DFT results

Within GGA-PBEsol, zinc-blende SiGe [F-43m] (+2.4% uniaxial strain along [001]) is found to have a strain energy Es of 4.220 meV/atom and a stress along the uniaxial loading direction (positive for tension) of 2.668 GPa.

Within r2SCAN+D3(BJ), ZrTiSe2H2Br2 [R3m] (-0.75% (0001) biaxial strain) is found to have a strain energy Es of 1.351 meV/atom and an average in-plane stress (tensile positive) of -1.558 GPa.

Zr3Co [Cmcm] (+2.25% shear strain between [010] and [001]) was studied in EAM (force field) (remark: doubtful: it relaxed to a cell whose proportions differ from the given one's by over 8%), where its strain energy Es equals 1.572 meV/atom and its τ equals 1.145 GPa.

NbAs (niobium arsenide) [I41md] (-2% (110) biaxial strain) was studied in HISS, where its strain energy Es equals 20.17 meV/atom and its average in-plane stress (tensile positive) equals -9.874 GPa.

Si3Ge2Sn [I-4m2] (ε_[001] = -2.4%, uniaxial) was studied in OFR2, where its strain energy Es equals 3.525 meV/atom and its stress along the uniaxial loading direction (positive for tension) equals -2.354 GPa.

CdCN2 (cadmium cyanamide) [R-3m] (+1.5% (11-20) biaxial strain) was studied in PET-OMat-S (machine-learned potential), where its strain energy Es equals 3.278 meV/atom and its average in-plane stress (tensile positive) equals 2.522 GPa.

Within mBEEF, Mg3P2 (magnesium phosphide) [C2/m] (-0.8% (001) biaxial strain) is found to have a strain energy Es of 1.191 meV/atom and an average in-plane stress (tensile positive) of -1.168 GPa.

Within r²SCAN, In4AlP4Sb [Imm2] (+1.5% [010] uniaxial strain, lateral dimensions fixed) is found to have a strain energy Es of 2.157 meV/atom and a stress along the uniaxial loading direction (positive for tension) of 1.732 GPa.

Within GGA-PBEsol, In5GaAs2Sb4 [Pm] (+0.5% uniaxial strain along [010]) is found to have a strain energy Es of 0.126 meV/atom and a stress along the uniaxial loading direction (positive for tension) of 0.359 GPa.

HfTi2Te6 [P-31m] (-2% (0001) biaxial strain) was studied in r2SCAN+rVV10 (remark: doubtful), where its strain energy Es equals 6.588 meV/atom.

Within optPBE-vdW, KNbS3 [Amm2] (ε_[001] = -3.6%, uniaxial) (remark: doubtful: it relaxed to a cell whose proportions differ from the given one's by over 8%) is found to have a strain energy Es of 1.455 meV/atom and a stress along the uniaxial loading direction (positive for tension) of -0.420 GPa.

Within LDA, BeCN2 [I-4m2] (ε_[001] = -1%, uniaxial) is found to have a strain energy Es of 1.297 meV/atom and a stress along the uniaxial loading direction (positive for tension) of -4.237 GPa.

Within r²SCAN, LaBi2O4Br [P4/mmm] (-0.8% uniaxial strain along [100]) is found to have a strain energy Es of 0.438 meV/atom and a stress along the uniaxial loading direction (positive for tension) of -0.940 GPa.

Cd3In [Pm-3m] (+1.6% (001) biaxial strain) was studied in GGA-PBEsol (remark: doubtful), where its strain energy Es equals 1.977 meV/atom.

Ti4PAsBiSb [P2/m] (-3% (001) biaxial strain) was studied in MACE-MPA-0 (machine-learned potential), where its strain energy Es equals 14.42 meV/atom and its average in-plane stress (tensile positive) equals -4.160 GPa.

Within r²SCAN, Zn4InGaO7 [P63/mmc] (+2.4% biaxial (0001) strain at constant perpendicular cell length) is found to have a strain energy Es of 14.95 meV/atom and an average in-plane stress (tensile positive) of 8.007 GPa.

Within TM, LiIn2SbTe2 [I-4m2] (+1.5% biaxial (110) strain at constant perpendicular cell length) is found to have a strain energy Es of 2.451 meV/atom and an average in-plane stress (tensile positive) of 0.950 GPa.

Y2ScInN4 [P4mm] (+1% (001) biaxial strain) was studied in GGA-PBEsol, where its strain energy Es equals 2.440 meV/atom and its average in-plane stress (tensile positive) equals 3.096 GPa.

Within LDA, LaBiAl2O6 [Imm2] (+3% [100] uniaxial strain, lateral dimensions fixed) is found to have a strain energy Es of 10.07 meV/atom and a stress along the uniaxial loading direction (positive for tension) of 9.223 GPa.

BiN2F5 [Immm] (strained +3.6% in shear between [010] and [100]) was studied in PET-OMAD-S+D3(BJ) (machine-learned potential), where its strain energy Es equals 0.261 meV/atom and its τ equals 0.146 GPa.

ScInS2 [R3m] (-3.6% (0001) biaxial strain) was studied in r²SCAN, where its strain energy Es equals 22.39 meV/atom and its average in-plane stress (tensile positive) equals -4.515 GPa.

Within LDA, IrPtSn4 [P4/mmm] (-1.6% biaxial strain in the (001) plane) is found to have a strain energy Es of 5.123 meV/atom and an average in-plane stress (tensile positive) of -2.096 GPa.

Within MACE-MPA-0 (machine-learned potential), Mn2N (dimanganese nitride) [P63/mmc] (+2.4% (0001) biaxial strain) is found to have a strain energy Es of 10.99 meV/atom and an average in-plane stress (tensile positive) of 7.787 GPa.

Within GFN1-xTB (tight binding), rock-salt InN [Fm-3m] (-0.5% uniaxial strain along [111]) is found to have a strain energy Es of 0.121 meV/atom and a stress along the uniaxial loading direction (positive for tension) of -0.663 GPa.